Task: estimate the SevenNet-0 (machine-learned potential) result for hexagonal Bi1 Pd2 Sb1 [#187].
Answer: conventional cell volume 89.25 Å³ and number of atoms in the cell 4

Q: What does r²SCAN give for triclinic Cs2 Mg2 O12 Rh1 Sb3 [#2]?
A: The unit cell volume (40 atoms) is 637.6 Å³.

Q: What does vdW-DF-cx give for KTlAl2H8 [Cmmm]?
A: The volume of the conventional unit cell (Z = 2) is 283.4 Å³.

Task: estimate the r2SCAN+rVV10 result for monoclinic As1 Cd1 P1 [#5].
Answer: volume of the unit cell 280.2 Å³ and number of formula units Z 4

Q: What does TPSS give for cubic Cd1 Nb1 Ni1 [#216]?
A: The volume of the conventional unit cell is 211.0 Å³, the number of atoms in the cell is 12 and the volume per atom is 17.58 Å³.

Q: What does SCAN give for tetragonal Br2 Sr1 [#136]?
A: The unit-cell volume (Z = 2) is 234.0 Å³.

Q: What does r²SCAN give for tetragonal Ge5 Mn3 Tm2 [#128]?
A: The unit cell volume (Z = 4) is 686.4 Å³.

Q: What does r2SCAN+rVV10 give for triclinic S5 Sb2 Si1 [#2]?
A: The volume of the conventional unit cell (Z = 2) is 419.7 Å³.